Crystal, Theory, Remark, Inverse interface capacitance (electronic response only) [m²/F], EOT increase with ions held fixed [Å]
"HfO2 (010) [Pbca] on top of tetragonal MoO2 (100), which rearranged", r²SCAN+rVV10, an idealized interface; this method failed its lab check, 2.8, 1.0